DFT results

Q: What does r2SCAN+rVV10 give for CaBi2Se4 in Cmcm, no. 63?
A: The magnitude of the Bi quadrupole coupling constant is 105 MHz and the highest-frequency Bi NQR line is 17.5 MHz.

Task: estimate the DFT (PBEsol) result for ordered Mg0.4Cd0.6Se0.6Te0.4 in R3m, no. 160 (-3.6% uniaxial strain along [0001], other dimensions held).
Answer: calculated E_g (direct) 0.430 eV

Task: estimate the r2SCAN meta-GGA result for AuGaGe in F-43m, no. 216.
Answer: number of 4s electrons per germanium atom in filled states 1.6, DOS-weighted average of E − E_F over occupied Ge 4s states -8.35 eV, number of 4p electrons per germanium atom in filled states 2.6 and DOS-weighted average of E − E_F over occupied Ge 4p states -3.93 eV

Q: What does r2SCAN meta-GGA give for Pt3Zn7 in C2/m?
A: The 11 component of the elastic stiffness tensor in Voigt notation is 231 GPa, the 12 component of the elastic stiffness tensor in Voigt notation is 125 GPa, the 13 component of the elastic stiffness tensor in Voigt notation is 101 GPa, the 22 component of the elastic stiffness tensor in Voigt notation is 189 GPa, the 23 component of the elastic stiffness tensor in Voigt notation is 135 GPa and the 33 component of the elastic stiffness tensor in Voigt notation is 219 GPa.

Q: What does r2SCAN meta-GGA give for NbCr4Sn in F-43m, no. 216?
A: The DOS at E_F is 0.55 per eV per atom.

Task: estimate the DFT (PBEsol) result for a (110) slab of HfNH in F-43m, no. 216 (10.4 Å film).
Answer: γ_surf 1.61 J/m^2

Q: What does HISS give for Rb2MoCl4Br2 in I4/mmm, no. 139 (on the lattice of Cs2MoCl4Br2)?
A: The calculated bandgap is 2.31 eV.

Q: What does r2SCAN+SOC give for electrons in C4H12N12Na2O6 in C2/m, no. 12 (remark: The electrons are so heavy that they may hop rather than move in bands, which the calculation assumes)?
A: The Seebeck coefficient S at T = 600 K and doping concentration 1e+18 cm⁻³ is -754 uV/K, the Seebeck coefficient S at T = 600 K and doping concentration 1e+19 cm⁻³ is -556 uV/K, the Seebeck coefficient S at T = 600 K and doping concentration 1e+20 cm⁻³ is -356 uV/K and the Seebeck coefficient S at T = 600 K and doping concentration 1e+21 cm⁻³ is -143 uV/K.

Task: estimate the optB88-vdW result for RhPd3 in I4/mmm, no. 139.
Answer: density of states within about 0.2 eV of the Fermi energy 2.155 states/eV per atom, average v_F 2.300 10⁵ m/s and largest atomic spin magnetic moment 0.000 Bohr magnetons

Task: estimate the rVV10 result for TiVS2Se2 in P-6m2, no. 187.
Answer: mass density 4.378 g/cm³, avg. NN distance r_NN 2.496 Å, a-axis length 3.370 Å, unit-cell parameter c 12.37 Å and mean distance d_avg of the 6 nearest atoms from the Ti site 2.561 Å

Q: What does DFT-LDA give for HfSn4S8Se2 in P3m1, no. 156?
A: The calculated bandgap is 0.39 eV.

Q: What does r2SCAN meta-GGA give for Ac2N2Te in C2/c, no. 15?
A: The number of 6d electrons per actinium atom in filled states is 1.7, the centre of gravity of the occupied Ac 6d states with respect to the top of the valence band is -3.45 eV, the number of 5f electrons per actinium atom in filled states is 0.5, the centre of gravity of the occupied Ac 5f states with respect to the top of the valence band is -3.02 eV, the number of 2p electrons per nitrogen atom in filled states is 3.5 and the centre of gravity of the occupied N 2p states with respect to the top of the valence band is -4.10 eV.

Task: estimate the r2SCAN+U result for double perovskite Dy2NiMnO6.
Answer: G 93.8 GPa, Young's modulus E 243 GPa, lateral contraction ratio ν 0.30, mass density 8.22 g/cm³, bulk modulus 198 GPa and A^U 0.16

Task: estimate the HSE06 hybrid DFT result for Pd substituting for Ni (next to 4 Cu, 1 Sb and 3 Sn) in Ni6Cu3Sn2Sb in P-3m1 (1 in 24).
Answer: substitutional energy -0.55 eV

Q: What does HSE06+D3 give for CoGa2VTe6 in P-3m1, no. 164?
A: The calculated bandgap is 0.00 eV.

Q: What does r2SCAN+U give for AgNiF6 in R-3, no. 148?
A: The minimum Ni–F interatomic distance is 1.85 Å and the minimum Ag–F interatomic distance is 2.08 Å.